{"compound": "Hg3 S1 Se2", "space_group": "Cc", "method": "hybrid DFT (HSE06)", "unit-cell volume (24 atoms) [Å³]": 678.7}
{"compound": "intermetallic Th5Bi3", "space_group": "P63/mcm", "method": "r²SCAN+rVV10", "unit-cell volume (Z = 2) [Å³]": 508.2}